Computed values

ScAg5 (P4/mmm) by DFT-LDA => unit cell volume 101.2 Å³, number of atoms in the cell 6
KSrHgBi (F-43m) by r2SCAN meta-GGA => unit cell volume 550.6 Å³, number of atoms in the cell 16
TiCoCuSn (F-43m) by r2SCAN meta-GGA => unit cell volume 227.2 Å³, number of atoms in the cell 16
SnHfSSe3 (P3m1) by PBE+D3(BJ) => unit cell volume 146.3 Å³, number of formula units Z 1